First-principles data

| Crystal | Symmetry | Theory | Remark | Result |
|---|---|---|---|---|
| Pd7Pb | I4/mmm | HSE06 | - | unit cell volume (Z = 2) 252.8 Å³ |
| BiSeBr | P63mc | r2SCAN+D4 | - | cell volume V 192.1 Å³; number of formula units Z 2; volume per atom 32.01 Å³ |
| Hf2GaO | No. 8 | PBEsol | - | unit-cell volume (Z = 2) 120.5 Å³ |
| D022 VNi3 | I4/mmm | PBEsol | - | volume of the conventional unit cell 86.11 Å³; number of atoms in the cell 8 |
| Pb3BeN2O | P4/mmm | r2SCAN | - | unit cell volume 119.3 Å³; number of formula units Z 1 |
| PtPbF6 | No. 148 | r2SCAN | - | unit-cell volume (hexagonal axes) 378.1 Å³; number of formula units Z 3 |
| NbWO5 | Pmc21 | PET-OMAD-S (machine-learned potential) | - | cell volume V (14 atoms) 230.7 Å³ |
| Na4CuMn5O10 | No. 2 | r2SCAN | - | unit cell volume 212.8 Å³; number of atoms in the cell 20 |
| Ta2TiWCo8 | P-4m2 | EAM (force field) | - | unit cell volume 155.8 Å³; number of atoms in the cell 12; volume per atom 12.98 Å³ |
| Cd3HgTe4 | Fmm2 | r2SCAN | - | unit cell volume 1131 Å³; number of formula units Z 4; volume per atom 35.33 Å³ |
| Pb3I5Cl | P2/m | PBE | - | volume of the unit cell 1084 Å³; number of formula units Z 2 |
| Ga2TeSe | No. 10 | r2SCAN+D3(BJ) | - | unit cell volume 220.8 Å³; number of formula units Z 2 |
| Pd3TaTeSe7 | No. 6 | rVV10 | - | cell volume (Z = 1) 274.6 Å³; volume per atom 22.88 Å³ |
| antifluorite Li2Te | No. 225 | rSCAN | - | unit-cell volume 278.2 Å³; number of atoms in the cell 12 |
| Hf4CoZn | P4/mmm | r2SCAN+rVV10 | - | unit cell volume 110.6 Å³; number of atoms in the cell 6 |
| AlCo3Pt2 | P2/m | r2SCAN | doubtful: the cell isn't fully relaxed | cell volume V (6 atoms) 79.14 Å³ |
| orthorhombic PtSi | - | HSE06 | - | unit cell volume (Z = 4) 119.4 Å³ |
| K2SrBeI4Br2 | No. 36 | r2SCAN | - | unit cell volume (40 atoms) 1624 Å³; volume per atom 40.61 Å³ |
| SrSnAs | No. 63 | PET-OMat-S (machine-learned potential) | - | unit cell volume 353.6 Å³; number of atoms in the cell 12; volume per atom 29.46 Å³ |
| RhCu2Ga | No. 123 | r2SCAN | - | unit-cell volume (4 atoms) 50.60 Å³ |
| Co3Ag | P-6m2 | PET-OMat-S (machine-learned potential) | - | unit cell volume 50.79 Å³; number of atoms in the cell 4 |
| NbWCO | Pmma | PET-MAD-S 1.6 (machine-learned potential) | - | volume of the conventional unit cell 89.16 Å³; number of atoms in the cell 8 |
| ScTa3N6 | No. 8 | r2SCAN | - | cell volume V 270.6 Å³; number of formula units Z 2 |
| inverse spinel CoGa2O4 | No. 74 | B3LYP | - | cell volume V 294.3 Å³; number of formula units Z 4; volume per atom 10.51 Å³ |
| MnPt2Al | No. 65 | HSE06 | not the ground state | volume of the unit cell (8 atoms) 118.0 Å³ |
| CaEu2ReO6 | No. 14 | r2SCAN | - | volume of the unit cell (20 atoms) 268.0 Å³; volume per atom 13.40 Å³ |
| Ni3Ge2 | P-6m2 | PBEsol | - | cell volume (5 atoms) 63.18 Å³ |
| SrBr2·H2O | Pnma | r2SCAN+rVV10 | - | conventional cell volume (24 atoms) 444.0 Å³ |
| Be12V | I4/mmm | PBE | - | cell volume (26 atoms) 218.3 Å³ |
| Hf3ZrO8 | P-4m2 | PET-OMAD-S (machine-learned potential) | - | volume of the unit cell 131.0 Å³; number of atoms in the cell 12 |
| MgGeSi2O7 | C2 | rigid-ion Morse (force field) | - | cell volume (Z = 2) 230.4 Å³ |
| Cd2SiGeP3Bi | No. 1 | HSE06 | - | unit cell volume 195.1 Å³; number of formula units Z 1 |